Simulation summary

r2SCAN, from the Fermi surface run on Nb₄TiBa₂O₉ (P4/mmm) finished: average Drude plasma frequency = 2.36 eV
r2SCAN, from the Fermi surface run on NbTaO₃F₃ (R3m) finished: average Drude plasma frequency = 2.76 eV
r2SCAN, from the Fermi surface run on Sn₃In₄ (R3̄m) finished: average Drude plasma frequency = 8.62 eV